Computed values

MoTlF6 (space group R-3) was studied in r2SCAN (remark: doubtful: it relaxed to a cell whose proportions differ from the given one's by over 8%), where its unit-cell volume (hexagonal axes, 24 atoms) equals 437.1 Å³.
triclinic Ba2B10O17 (space group P-1, triclinic) was studied in r2SCAN, where its volume of the conventional unit cell (Z = 2) equals 625.8 Å³.
Within r2SCAN, trigonal Au-Ag-Sn compound Au5AgSn6 (space group P-3m1, trigonal) is found to have a conventional cell volume of 276.0 Å³ and a number of formula units Z of 1.
rhombohedral yttrium gallium oxide (YGaO3) (space group R32, rhombohedral) was studied in PBEsol, where its volume of the unit cell (hexagonal axes, 30 atoms) equals 359.3 Å³.
tetragonal Ti-Cr-W-Ga compound Ti4CrWGa4 (space group P4/m, tetragonal) was studied in r2SCAN, where its conventional cell volume (Z = 1) equals 158.6 Å³ and its volume per atom equals 15.86 Å³.
monoclinic sodium holmium scandium selenide (Na3HoSc2Se6) (space group C2/m, monoclinic) was studied in r2SCAN, where its unit cell volume (24 atoms) equals 569.8 Å³ and its volume per atom equals 23.74 Å³.
Cu2TeSe6 (space group P-31m) was studied in r2SCAN, where its cell volume V (Z = 1) equals 187.0 Å³.
Within revTPSS, Sr(NO3)2 (space group Pa-3) is found to have a unit cell volume (36 atoms) of 483.1 Å³ and a volume per atom of 13.42 Å³.
K2AgP (space group Cmcm) was studied in r2SCAN+rVV10, where its conventional cell volume equals 438.7 Å³ and its number of formula units Z equals 4.
Within r2SCAN, L10 PdPt is found to have a unit cell volume of 30.09 Å³, a number of atoms in the cell of 2 and a volume per atom of 15.05 Å³.
trigonal ScPbIO6 (space group P312, trigonal) was studied in HSE06, where its cell volume V (9 atoms) equals 132.5 Å³.
Within PET-OMat-S+D3(BJ) (machine-learned potential), rhombohedral ordered InTe0.5Se0.5 (space group R3m, rhombohedral) is found to have a cell volume V (hexagonal axes) of 387.5 Å³ and a number of atoms in the cell of 12.